Computed values

## GaAlTa16 (space group C2/m)
GGA-PBEsol results
cell volume V: 629.0 Å³
number of formula units Z: 2
volume per atom: 17.47 Å³

## Ce3IBr7 (space group P3m1)
r²SCAN+rVV10 results
volume of the unit cell (11 atoms): 438.7 Å³